Computed values

r2SCAN+rVV10 run on Cu2TeI (P4mm) finished: unit cell volume = 100.2 Å³, number of formula units Z = 1
DFT (PBEsol) run on Pd2HfTe3Se3 (P3m1, #156) finished: unit cell volume (9 atoms) = 211.7 Å³, volume per atom = 23.52 Å³